Q: What does r2SCAN give for CrMn<sub>2</sub>Co (space group Fm-3m)?
A: The R at λ = 450 nm is 56 %, the R at λ = 550 nm is 55 %, the R at λ = 633 nm is 55 % and the R at λ = 650 nm is 54 %.

Q: What does r²SCAN+U give for SrLaFeTiO6 (space group F-43m)?
A: The separation of the two highest valence bands in the VBM spin channel is 0.00 eV.

Task: estimate the r²SCAN+rVV10 with HSE06 band edges result for a substitutional F impurity at the Se site in Sb<sub>4</sub>(P<sub>2</sub>Se<sub>6</sub>)<sub>3</sub> (space group P2<sub>1</sub>/c) (site 4e at 0.16 0.65 0.11).
Answer: trap level E<sub>t</sub> − E<sub>v</sub> (-/+) 1.23 eV and trap depth E<sub>c</sub> − E<sub>t</sub> (-/+) 0.84 eV

Task: estimate the r²SCAN+rVV10 result for a P-4m2 AlInP<sub>2</sub> (100) [zincblende (110)]/P-4m2 AlInAs<sub>2</sub> (112) [zincblende (110)] stack, lattice match 3.
Answer: interfacial separation energy per unit area 1.90 J m⁻², minimum atom–atom separation across the interface 2.39 angstrom and interface dipole 0.17 eV

Q: What does r2SCAN give for BaIn<sub>3</sub>Sn (space group Imm2)?
A: The atomic volume is 31.1 Å³ per atom.

Task: estimate the PBEsol result for GeSi<sub>3</sub>C<sub>3</sub>Sn (space group Pm).
Answer: lowest optical phonon frequency at Γ (imaginary shown as negative) 79.83 cm-1

Q: What does PET-OMat-S (machine-learned potential) give for ordered ZrCuSiAs<sub>0.5</sub>P<sub>0.5</sub> (space group P4mm)?
A: The G<sub>VRH</sub> is 79.50 GPa, the Young's modulus E in the Hill approximation is 198.0 GPa, the stiffness matrix element C11 is 248.1 GPa, the stiffness matrix element C12 is 78.51 GPa, the stiffness matrix element C13 is 86.17 GPa and the stiffness matrix element C33 is 178.9 GPa.

Task: estimate the HSE06 + spin-orbit coupling result for electron transport in ZrGeO<sub>4</sub> (space group I4<sub>1</sub>/amd).
Answer: maximum power factor divided by relaxation time at 300 K 7.7 ×10¹⁰ W/(m K² s), maximum power factor divided by relaxation time at 600 K 25 ×10¹⁰ W/(m K² s) and maximum power factor divided by relaxation time at 900 K 43 ×10¹⁰ W/(m K² s)

Task: estimate the r2SCAN result for Sc<sub>4</sub>RuGa<sub>3</sub> (space group Pmm2).
Answer: scandium 3d occupation number per atom 1.8, occupied Sc 3d band centre relative to E<sub>F</sub> -1.60 eV, ruthenium 4d occupation number per atom 7.5, occupied Ru 4d band centre relative to E<sub>F</sub> -2.06 eV, gallium 4s occupation number per atom 1.2 and occupied Ga 4s band centre relative to E<sub>F</sub> -6.59 eV

Task: estimate the WC result for In3AuAl3Ge2 (space group P-62m) (+2.4% biaxial strain in the (10-10) plane).
Answer: mean density of states in a window of roughly ±0.2 eV centred on E<sub>F</sub> 0.406 states/eV per atom

Task: estimate the r2SCAN result for BaLaIn<sub>6</sub> (space group Pmm2).
Answer: La NQCC (absolute value) 12.5 MHz and highest nuclear quadrupole resonance frequency of lanthanum 2.63 MHz

Task: estimate the Meep, on PBEsol result for BiInS<sub>2</sub> (space group P6<sub>3</sub>/mcm) (gap: HSE06, wavelength: 193, period: 100, width: 30, height: 150).
Answer: 193 nm extinction ratio as a wire-grid polarizer 20.4 dB and WGP transmittance at 193 nm 28 %

Task: estimate the r²SCAN+rVV10 result for a P6<sub>3</sub>/mmc Ti<sub>2</sub>AlC (0001)/R-3c Ga<sub>2</sub>O<sub>3</sub> (01-12) stack (remark: this method failed a lab check: work of separation).
Answer: work of separation (WoS) 4.14 J m⁻²

Q: What does r2SCAN give for Ba<sub>5</sub>AgGa<sub>2</sub> (space group I4/mcm)?
A: The shortest Ga–Ga bond length is 2.51 angstrom, the NN Ba–Ga separation is 3.50 angstrom and the NN Ba–Ag separation is 3.70 angstrom.

Task: estimate the r²SCAN+U result for TlInTiF<sub>6</sub> (space group Cm).
Answer: electric field gradient V<sub>zz</sub> at Ti -0.86 ×10²¹ V/m², titanium electric field gradient (EFG) asymmetry parameter 0.64, Ti NQCC (absolute value) 5.13 MHz and highest nuclear quadrupole resonance frequency of titanium 1.05 MHz

Q: What does r2SCAN give for Ag<sub>2</sub>Al<sub>2</sub>GeO<sub>6</sub> (space group C2/m)?
A: The out-of-plane (⊥ ab) electron effective mass m* is 0.34 m_0, the electron effective mass m<sub>e</sub>* along the a direction is 0.76 m_0 and the conduction-band effective mass along b is 0.77 m_0.

Task: estimate the r2SCAN result for Mg6RhGa12 (space group R-3).
Answer: atomic volume 18.0 Å³ per atom

Q: What does mBEEF give for Cu4BP (space group P4/mmm)?
A: The ΔH<sub>f</sub> is 0.20 eV/atom.

Task: estimate the r2SCAN result for LaH(CN<sub>2</sub>) (space group P2<sub>1</sub>/m).
Answer: effective electron mass at 4° to the a direction 1.5 m_0, conduction-band effective mass along b 1.5 m_0 and electron effective mass along a direction 4° from the reciprocal axis c* 2.9 m_0

In experiments on GeS2 (phase not stated), the band gap is 3.4 eV.
Q: What does HSE06 give for GeS<sub>2</sub> (space group I4<sub>1</sub>/a)?
A: The computed VBM–CBM gap is 3.93 eV.

Q: What does PBEsol give for ZrPd2Ga (space group P63/mmc)?
A: The atomic volume is 16.7 Å³ per atom.

Q: What does r2SCAN give for YCdZn (space group P-62m)?
A: The average volume of yttrium atoms by Bader partitioning is 17.2 Å³, the average volume of cadmium atoms by Bader partitioning is 25.5 Å³ and the average volume of zinc atoms by Bader partitioning is 22.8 Å³.

Q: What does r2SCAN give for Sc<sub>2</sub>Ir<sub>3</sub>Ga<sub>9</sub> (space group Cmcm)?
A: The Sc 3d projected DOS at the Fermi level (states/eV per Sc atom) is 0.54, the Ir 5d projected DOS at the Fermi level (states/eV per Ir atom) is 0.29, the Ga 4s projected DOS at the Fermi level (states/eV per Ga atom) is 0.025 and the Ga 4p projected DOS at the Fermi level (states/eV per Ga atom) is 0.16.

Task: estimate the HISS result for V<sub>2</sub>Al (space group Cmcm) (+1% biaxial strain in the (010) plane).
Answer: mean density of states in a window of roughly ±0.2 eV centred on E<sub>F</sub> 0.507 states/eV per atom, strain-induced change in total energy 1.793 meV per atom and average in-plane stress (tensile positive) 2.223 GPa

Q: What does r2SCAN give for BaNiAs2 (space group Fmm2)?
A: The barium 5p occupation number per atom is 6.0, the occupied Ba 5p band centre relative to E<sub>F</sub> is -13.59 eV, the nickel 3d occupation number per atom is 8.9, the occupied Ni 3d band centre relative to E<sub>F</sub> is -2.15 eV, the arsenic 4s occupation number per atom is 1.8 and the occupied As 4s band centre relative to E<sub>F</sub> is -10.92 eV.

Q: What does PBEsol give for CuInSn (space group R-3m)?
A: The bulk elastic modulus is 73 GPa.

Task: estimate the r2SCAN result for GdMnGe (space group Pnma).
Answer: interband imaginary permittivity ε″ at 0.5 eV 35, interband imaginary permittivity ε″ at 0.75 eV 34, interband imaginary permittivity ε″ at 1 eV 24, interband imaginary permittivity ε″ at 1.25 eV 23, interband imaginary permittivity ε″ at 1.5 eV 18 and interband imaginary permittivity ε″ at 2 eV 19

Q: What does r²SCAN+rVV10 give for H (space group Pa-3) (remark: At 298 K the displacement of H is too large for harmonic theory to hold)?
A: The 1D u<sub>rms</sub>(H) at 298 K is 0.604 angstrom.

Q: What does HSEsol give for MgCd5Se2Te4 (space group P3m1)?
A: The computed E<sub>g</sub>^dir is 1.240 eV.

Task: estimate the HISS result for a (101) film of MoCr8 (about 8 Å thick ({310} on the underlying cubic axes), with V for the outermost Cr).
Answer: WF 3.81 eV

Task: estimate the r²SCAN+rVV10 result for Ga2Te5 (space group Cc).
Answer: bulk elastic modulus 20 GPa

Task: estimate the r²SCAN+rVV10 result for C9H16N2O3 (space group P-1).
Answer: density-of-states mass of conduction electrons 8.6 m_0, 300 K effective density of conduction-band states N<sub>C</sub> 6.3e+20 cm⁻³, energy difference between the first and second conduction bands 0.01 eV, hole effective mass m<sub>p</sub>* 21 m_0, m*<sub>DOS</sub>,h 11 m_0 and effective density of states in the valence band at 300 K 9.1e+20 cm⁻³